compound, space group, case, functional, remark, result
sarcopside-type Ni3(PO4)2, P21/c, -, r²SCAN+U, -, electric field gradient (EFG) Vzz at phosphorus nuclei 2.80 ×10²¹ V/m²; phosphorus electric field gradient (EFG) asymmetry parameter 0.16
MgAl2S4, Pnma, -, r2SCAN meta-GGA, -, electron Fröhlich coupling constant 1.36; electron polaron binding energy Ep 72 meV; conduction-band polaron mass 0.85 m_e; hole Fröhlich parameter αh 2.17; hole polaron binding energy 118 meV; hole polaron effective mass 2.5 m_e
C2N2Se, Cmce, -, r²SCAN+D3(BJ), -, mh* (harmonic average over directions) 1.687 m_e
DyPdBi, F-43m, "Pd vacancy, in the growth that favours it most", r²SCAN with HSE06 band edges, -, formation energy with the Fermi level at midgap 0.47 eV
Hf2Mo2C3, C2/m, -, r2SCAN meta-GGA, -, G 129 GPa; Young's modulus 325 GPa; Poisson coefficient 0.26; density 10.9 g/cc; bulk modulus B 215 GPa; A^U 0.95
Bi3In5S12, C2/m, "S-site vacancy (V_S), most favourable growth environment for this defect, position 4i, (x, y, z) = (0.19, 0, 0.35)", r²SCAN with HSE06 band edges, further charges may be stable, defect formation energy at the valence band maximum (q = +2) -2.29 eV; defect formation energy at the valence band maximum (q = 0) 0.90 eV
CaAl2Se4, Cccm, evaluated at temperature T = 600 K, r²SCAN+rVV10, -, wavenumber below which vibrational modes carry 50% of the heat current 53 cm^-1; wavenumber below which vibrational modes carry 90% of the heat current 200 cm^-1
SrPtGa2, Cmcm, -, r2SCAN meta-GGA, -, reflectance at a wavelength of 450 nm 41 %; reflectance at a wavelength of 550 nm 58 %; reflectance at a wavelength of 633 nm 61 %; reflectance at a wavelength of 650 nm 60 %
SbOBr, P4/nmm, -, DFT (PBEsol), -, frequency of the lowest Γ-point optical mode (negative values denote imaginary frequencies) 23.29 cm^-1
TmNiBi, F-43m, -, r2SCAN meta-GGA, 4f levels left out, calculated bandgap energy 0.3 eV
Li7Nb12O24, P-1, -, r2SCAN meta-GGA, -, volume 11 Å³/atom
La2Ni3/Ge (001) Schottky contact, -, -, r2SCAN meta-GGA, -, interfacial energy -1.22 J/m^2
Nd3TaO7, C2221, evaluated at temperature T = 300 K, r2SCAN meta-GGA, -, median speed of heat-carrying phonons along the highest-κ direction 2.7 km s⁻¹; median τ of heat-carrying phonons along the κ_max direction 11 ps
AgMn2AlTe4, P-4m2, -, r²SCAN+rVV10, -, maximum local magnetic moment 4.17 μ_B; magnetisation μ0M 0.00 T; energy of the lowest non-ferromagnetic order relative to the ferromagnetic state -383 meV per magnetic atom
ScMn2, Fd-3m, -, r2SCAN meta-GGA, -, volume 17 Å³/atom
Sc3InC, R-3m, "P substitutional on C (P_C), 1/7 substitution", r2SCAN meta-GGA, -, energy of substitution -0.3 eV
AgNpBr4, P2/m, -, r²SCAN+rVV10, -, conduction-band effective mass 13.00 m_e
Mg4S2SeTe, R3m, -, PET-MAD-S 1.6 (machine-learned potential), -, bulk elastic modulus 48 GPa
Ca2Rh3Zn, R-3m, uniaxial strain ∥ [0001]: +1%, r2SCAN meta-GGA, -, average Poisson strain -0.238 %
Co3Ni, P63/mmc, -, r2SCAN meta-GGA, -, net spin moment 1.5 μB per atom
Fe5O3F7, C2, -, r²SCAN+U, -, occupation n_3d per Fe atom 5.8; centroid of the occupied Fe 3d PDOS (E_VBM = 0) -5.62 eV; occupation n_2p per O atom 5.2; centroid of the occupied O 2p PDOS (E_VBM = 0) -3.67 eV; occupation n_2p per F atom 5.7; centroid of the occupied F 2p PDOS (E_VBM = 0) -5.86 eV
CaCuSb, F-43m, -, WC, -, electronic density of states near the Fermi level (within about 0.4 eV) 0.081 states/eV per atom
Hf2CoSn, P21/m, -, r2SCAN meta-GGA, -, lattice parameter a 5.707 Å; b-axis lattice constant 3.671 Å; lattice constant c 7.754 Å; density 11.43 g/cc; mean nearest-neighbour (NN) spacing 2.587 Å; average distance between Sn and its 9 nearest neighbours 2.923 Å
Na2LiUBr6, P21/c, -, r²SCAN+U, -, U-projected spin moment magnitude from a calculation with spin-orbit coupling 2.67 μ_B; net spin magnetisation including spin-orbit coupling 2.90 μB per formula unit
CaRu2O5, Pnma, treated as non-magnetic, r2SCAN meta-GGA, -, density 6.01 g/cc; E_coh 5.30 eV/atom; DOS at EF 0.265 per eV per atom
CdHg2SSe2, Cmc21, -, Stillinger-Weber (force field), -, bulk elastic modulus 56 GPa
AlSiCN, P3m1, H interstitial defect (H_i), "r²SCAN, against HSE06's band edges", -, donor ionization energy 2.01 eV; acceptor level above the VBM 2.40 eV; deepest defect level measured from the nearest band edge 2.01 eV; defect formation energy of interstitial hydrogen in the +1 charge state for EF at the top of the valence band 0.03 eV
MnNi5, P-62m, -, r2SCAN meta-GGA, -, magnetisation μ0M 1.23 T; spin polarization at the Fermi level -67 %
pyrite-type CdS2, -, -, HSE06 hybrid DFT, -, calculated direct band gap 2.46 eV; calculated Eg^SOC 2.20 eV
Cs2LiBiCl6, Fm-3m, "Pb substitutional on Bi (Pb_Bi), 1/4 substitution", r2SCAN meta-GGA, -, lattice parameter a 10.58 Å; mean dopant–neighbour distance over the 6 closest atoms 2.715 Å; volumetric strain based on volume per atom -0.327 %
Tl2TmNpSe4, P2/m, -, HSE06 hybrid DFT, 4f levels left out, calculated direct band gap 1.77 eV
Ta4RhNi, I422, -, DFT-LDA, -, electronic density of states near the Fermi level (within about 0.2 eV) 0.825 states/eV per atom